La8Te (P-62m); r²SCAN; magnetic moment per atom 0.16 Bohr magnetons per atom